Calculated properties

Within r2SCAN+rVV10, ordered LaSb0.75As0.25 (Cmmm) is found to have a Fermi-level density of states g(E_F) in the presence of SOC of 0.08 per eV per atom. Within r2SCAN+U, Fe2K6O5 (Cm) is found to have a hole effective mass along a direction 5° from [101] of 45 m_e. Within r2SCAN with HSE06 band edges, a Si_Ge center in GeNbRh (F-43m) (under the most favorable growth conditions for the defect) is found to have an E_f(q = 0, E_F = E_VBM) of 0.67 eV. Within a dielectric-dependent hybrid with spin–orbit coupling, the SrTi0.5Sn0.5O3/LaIn0.5Ga0.5O3 interface, strained to KTaO3 (001) is found to have a VBO (first layer relative to the second layer) of -0.264 eV, a calculated band gap E_g of the first layer of 5.191 eV and a calculated band gap E_g of the second layer of 5.373 eV. Within r2SCAN, AgF6SnTl (P312) is found to have a d_NN(Sn–F) of 1.98 angstrom, a d_NN(Ag–F) of 2.46 angstrom and a d_NN(Tl–F) of 2.78 angstrom. Within r2SCAN, MnRuPdGa (F-43m) is found to have a Mn 3d PDOS per atom integrated over occupied states of 5.5, a manganese 3d band centre (filled states only, Fermi level at zero) of -2.95 eV, a Ru 4d PDOS per atom integrated over occupied states of 7.6, a ruthenium 4d band centre (filled states only, Fermi level at zero) of -2.16 eV, a Pd 4d PDOS per atom integrated over occupied states of 9.3 and a palladium 4d band centre (filled states only, Fermi level at zero) of -3.84 eV. Mg14MnO16Zn (Pmmm) was studied in r2SCAN+U, where its elastic stiffness C11 equals 299 GPa, its elastic stiffness C12 equals 102 GPa, its elastic stiffness C13 equals 102 GPa, its elastic stiffness C22 equals 300 GPa, its elastic stiffness C23 equals 102 GPa and its elastic stiffness C33 equals 297 GPa. MgSSeZn (P3m1) was studied in HSE06, where its calculated smallest direct gap equals 2.86 eV, its calculated E_gap with SO coupling equals 2.74 eV and its calculated direct band gap with SOC equals 2.74 eV. The (0001) face of Ca9N2Sn3 (P-3m1) (top layer Sn, then 3 Ca) was studied in r2SCAN, where its specific surface energy equals 0.62 J m⁻². Within r2SCAN, F7HfTl3 (R3m) is found to have a hull distance of 2 meV/atom, a cohesion energy of 4.64 eV atom⁻¹, a ρ of 7.42 g/cc and a formation enthalpy with spin-orbit coupling of -2.883 eV atom⁻¹. Within r2SCAN with spin–orbit coupling, tungsten sulfide selenide (WSeS) (P-6m2) (remark: The undoped crystal's own electrons and holes change the coefficient by 10 μV/K or more up to 10¹⁸ per cm³ at 600 K and up to 10¹⁹ at 900 K, and the second set's often at heavier doping and lower temperature too. Those values hang on the gap, and on giving electrons and holes the same relaxation time. r2SCAN usually makes a gap too narrow. HSE06 gives these bands a gap of 0.98 eV) is found to have an intrinsic a-axis thermopower at 600 K of -171 μV K⁻¹, an intrinsic a-axis thermopower at 900 K of -141 μV K⁻¹, a c-axis Seebeck coefficient α_c (undoped, T = 600 K) of 756 μV K⁻¹ and a c-axis Seebeck coefficient α_c (undoped, T = 900 K) of 357 μV K⁻¹. Within r2SCAN with spin–orbit coupling, hole-type charge carriers in AuO3Se (P-1) (remark: The undoped crystal's own electrons and holes change the coefficient by 10 μV/K or more up to 10¹⁸ per cm³ at 900 K, and the second set's often at heavier doping and lower temperature too. Those values hang on the gap, and on giving electrons and holes the same relaxation time. r2SCAN usually makes a gap too narrow. HSE06 gives these bands a gap of 2.17 eV) is found to have a largest ratio of power factor to scattering time at 300 K of 11 ×10¹⁰ W/(m K² s), a largest ratio of power factor to scattering time at 600 K of 15 ×10¹⁰ W/(m K² s) and a largest ratio of power factor to scattering time at 900 K of 13 ×10¹⁰ W/(m K² s). Al2CoSi (Pnma) was studied in r2SCAN, where its ρ equals 4.33 g/cc, its decomposition energy (negative if stable) equals 67 meV/atom, its cohesion energy equals 4.43 eV atom⁻¹ and its total density of states (TDOS) at E_F equals 0.27 per eV per atom. O4PbRbV (P21/m) was studied in HSE06, where its calculated VBM–CBM gap equals 4.80 eV. Interstitial K in KH (Fm-3m) was studied in r2SCAN with HSE06 band edges, where its donor level (0/1+) above E_v equals 4.36 eV and its donor level (0/1+) below E_c equals 0.14 eV. Within HSE06, CGaSc2Zr (P4/mmm) (same cell size and shape as Sc2TiGaC) is found to have a lowest Γ-point phonon frequency excluding acoustic modes (imaginary reported as negative) of 143.8 cm-1. Within r2SCAN, AmBa2K3O6 (C2/m) is found to have a V/N of 19.1 A^3/atom. AcCuO3 (Pm-3m) was studied in r2SCAN, where its density of states at the Fermi level equals 0.067 per eV per atom. SrCuP3 (P212121) was studied in r2SCAN, where its modulus of rigidity (G) equals 42 GPa and its tensile modulus equals 104 GPa. Pd3Pt (I4/mmm) was studied in r2SCAN, where its Bader volume averaged over Pd sites equals 14.4 Å³ and its Bader volume averaged over Pt sites equals 16.9 Å³. NaFeF4 (P21/c) was studied in r2SCAN+U, where its hull distance equals 0.0 meV/atom and its ρ equals 3.35 g/cc. Experiment gives it a density of 3.28 g/cm³ (NaNbO2F2 type, single crystal, measured density). Within PBEsol, AsScSe (P4/nmm) is found to have a ρ of 5.83 g/cc, a decomposition energy (negative if stable) of -24 meV/atom and a total density of states (TDOS) at E_F of 0.21 per eV per atom. Ag2SrZn10 (Fmmm) was studied in r2SCAN, where its density of states at the Fermi level equals 0.37 per eV per atom. Se5S (C2) (temperature: 600, bands: hse06, carriers: holes, doping: 19) was studied in phonons at Γ and the response to a field (r2SCAN), where its static permittivity entered in the AMSET transport calculation equals 7.8.